DFT results

PBEsol predicts that LiNaZnS2 (C2/c) has a lowest Γ-point phonon frequency excluding acoustic modes (imaginary reported as negative) of 60.60 cm⁻¹, an ε_∞ (isotropic average) of 3.914 and a n_avg (long-wavelength limit, mean over directions) of 1.978.